DFT results

Task: estimate the r²SCAN+SOC result for CsI6ScV (P312, #149).
Answer: orbital magnetic moment of vanadium with spins along c 0.016 μ_B and orbital moment μL of V with magnetisation parallel to [1 −1 0] 0.014 μ_B

Q: What does r²SCAN with HSE06 band edges give for a H interstitial in Lu3O6Sc (R-3, #148)?
A: The (+/-) transition level above the valence band is 3.54 eV and the (+/-) transition level below the conduction band is 2.41 eV.

Task: estimate the DFT-r2SCAN result for FeIr2 (C2/m).
Answer: stiffness matrix element C46 11.8 GPa

Q: What does r²SCAN+SOC give for conduction electrons in kesterite-type copper zinc germanium selenide (remark: The undoped crystal's own electrons and holes change the coefficient by 10 μV/K or more up to 10¹⁸ per cm³ at 600 K and up to 10¹⁹ at 900 K, and the second set's often at heavier doping and lower temperature too. Those values hang on the gap, and on giving electrons and holes the same relaxation time. r2SCAN usually makes a gap too narrow. HSE06 gives these bands a gap of 0.99 eV)?
A: The thermopower S with 1e+18 carriers/cm³ at 600 K is -246 μV K⁻¹, the thermopower S with 1e+19 carriers/cm³ at 600 K is -194 μV K⁻¹ and the thermopower S with 1e+20 carriers/cm³ at 600 K is -121 μV K⁻¹.

Q: What does HSE06+D3 give for C4H6O2Se2 (P-1, #2) (on the lattice of C4H6O2S2) (remark: doubtful)?
A: The orientationally averaged effective hole mass (harmonic average) is 2.705 m₀.

Q: What does r²SCAN and r²SCAN+rVV10 give for cadmium sulfide (R3m, #160)?
A: The maximum Pockels coefficient r_max is 3.31 pm/V, the maximum electro-optic figure of merit n³r is 42.2 pm/V and the maximum electro-optic figure of merit n³r/ε (ε along the field) is 4.71 pm/V.

Q: What does DFT-r2SCAN give for Ba3Cu2HgO10SrTl2 (I4mm, #107)?
A: The Fermi-level density of states g(EF) in the presence of SOC is 0.06 per eV per atom.

Task: estimate the DFT-HSE06 result for Mg2PoSe (I-42d, #122).
Answer: theoretical energy gap 2.33 eV